Calculated properties

* gamma-silicon nitride: B3LYP unit cell volume 467.0 Å³, number of atoms in the cell 56
* Mg2ZrTiN4 (P2/m): LDA unit cell volume (8 atoms) 82.94 Å³